{"compound": "AgAsF₆", "space_group": "R3̄", "method": "r²SCAN", "mean on site force constant (Ag) [N/m]": 46, "mean on site force constant (As) [N/m]": 814, "mean on site force constant (F) [N/m]": 181}
{"compound": "MnTiO₃", "space_group": "Cmcm", "method": "r²SCAN+U", "mean on site force constant (Mn) [N/m]": 156, "mean on site force constant (Ti) [N/m]": 501, "mean on site force constant (O) [N/m]": 217}
{"compound": "Ba2CuAsO", "space_group": "P21/m", "method": "r²SCAN+rVV10", "mean on site force constant (Ba) [N/m]": 76, "mean on site force constant (Cu) [N/m]": 85, "mean on site force constant (As) [N/m]": 95, "mean on site force constant (O) [N/m]": 74}
{"compound": "BaPdSn₃", "space_group": "I4mm", "method": "r²SCAN", "mean on site force constant (Ba) [N/m]": 56, "mean on site force constant (Pd) [N/m]": 102, "mean on site force constant (Sn) [N/m]": 88}
{"compound": "Ca₃Si₉B₃₆C", "space_group": "R3m", "method": "r²SCAN", "mean on site force constant (Ca) [N/m]": 105, "mean on site force constant (Si) [N/m]": 281, "mean on site force constant (B) [N/m]": 336, "mean on site force constant (C) [N/m]": 463}
{"compound": "GeBr2F10", "space_group": "P21/c", "method": "r²SCAN+rVV10", "mean on site force constant (Ge) [N/m]": 577, "mean on site force constant (Br) [N/m]": 360, "mean on site force constant (F) [N/m]": 153}
{"compound": "Zn₂PdO₄", "space_group": "P4₁22", "method": "r²SCAN", "mean on site force constant (Zn) [N/m]": 154, "mean on site force constant (Pd) [N/m]": 614, "mean on site force constant (O) [N/m]": 218}
{"compound": "AgCuFeF6", "space_group": "C2/c", "method": "r²SCAN+U", "mean on site force constant (Ag) [N/m]": 56, "mean on site force constant (Cu) [N/m]": 225, "mean on site force constant (Fe) [N/m]": 321, "mean on site force constant (F) [N/m]": 111}
{"compound": "BaNdCuO₂(BO₃)", "space_group": "P4bm", "method": "r²SCAN", "mean on site force constant (Ba) [N/m]": 99, "mean on site force constant (Nd) [N/m]": 206, "mean on site force constant (Cu) [N/m]": 212, "mean on site force constant (B) [N/m]": 593, "mean on site force constant (O) [N/m]": 228}
{"compound": "Ba₃Ru₂O₉", "space_group": "R3̄c", "method": "r²SCAN", "mean on site force constant (Ba) [N/m]": 74, "mean on site force constant (Ru) [N/m]": 572, "mean on site force constant (O) [N/m]": 160}
{"compound": "Hf₂ON₂", "space_group": "I4/mmm", "method": "r²SCAN", "mean on site force constant (Hf) [N/m]": 436, "mean on site force constant (O) [N/m]": 224, "mean on site force constant (N) [N/m]": 274}
{"compound": "LaMnO4", "space_group": "I41/amd", "method": "r²SCAN+U", "mean on site force constant (La) [N/m]": 188, "mean on site force constant (Mn) [N/m]": 676, "mean on site force constant (O) [N/m]": 214}